DFT results

monoclinic LiGaSeS in Cc, no. 9 | r2SCAN shifted to the HSE06 gap | refractive index at 589 nm (at 23° from c): 2.32 | refractive index at 589 nm (along b): 2.34 | refractive index at 589 nm (at 60° from a): 2.37
trigonal CsLiTiCl6 in P312, no. 149 | r2SCAN+rVV10 shifted to the HSE06 gap | refractive index at 589 nm (across c): 1.86 | refractive index at 589 nm (along c): 1.85
rhombohedral Ba4N2ClF in R-3m, no. 166 | r2SCAN+rVV10 shifted to the HSE06 gap | refractive index at 589 nm (across c): 2.42 | refractive index at 589 nm (along c): 2.38
triclinic C19H17NO2 in P-1, no. 2 | r2SCAN+rVV10 shifted to the HSE06 gap | refractive index at 589 nm (nearly perpendicular to the ab plane): 1.71 | refractive index at 589 nm (at 22° from a): 1.80 | refractive index at 589 nm (at 37° from b): 1.81
triclinic Ba4(HF2)(PF6)3F4 in P-1, no. 2 | r2SCAN shifted to the HSE06 gap | refractive index at 589 nm (at 37° from c): 1.44 | refractive index at 589 nm (at 46° from a): 1.46 | refractive index at 589 nm (at 36° from b): 1.47
orthorhombic Sr2TaO3N in Immm, no. 71 | r2SCAN shifted to the HSE06 gap | refractive index at 589 nm (along a): 2.11 | refractive index at 589 nm (along b): 2.68 | refractive index at 589 nm (along c): 2.16
tetragonal Y2O2IBr in P4mm, no. 99 | r2SCAN+rVV10 shifted to the HSE06 gap | refractive index at 589 nm (across c): 2.15 | refractive index at 589 nm (along c): 2.03
monoclinic Li2EuGeSe3S in Cm, no. 8 | r2SCAN shifted to the HSE06 gap | refractive index at 589 nm (at 25° from c): 2.48 | refractive index at 589 nm (at 64° from a): 2.52 | refractive index at 589 nm (along b): 2.57